Simulation summary

When hexagonal Sc2AsTe (No. 194) is calculated with DFT (r2SCAN), the average Sc Bader charge is 1.61 e, the average As Bader charge is -1.88 e and the average Te Bader charge is -1.33 e.